Calculated properties

rSCAN run on Ta2VMn2Co (Cmcm, #63) (remark: doubtful: it includes the strain energy of another functional's geometry) finished: formation enthalpy = -0.07 eV per atom
GGA-PBEsol run on CdSc2SeTe3 (P1, #1) finished: formation enthalpy = -0.82 eV per atom
SevenNet-0 (machine-learned potential) run on CoRh2Se2S2 (Imma, #74) finished: formation enthalpy = -0.39 eV per atom
r²SCAN+D4 run on B4P2AsSb (R3m, #160) finished: formation enthalpy = -0.09 eV per atom